Computed values

Q: What does r²SCAN+rVV10 give for orthorhombic F in Cmce?
A: The unit cell volume is 104.1 Å³, the number of atoms in the cell is 8 and the volume per atom is 13.01 Å³.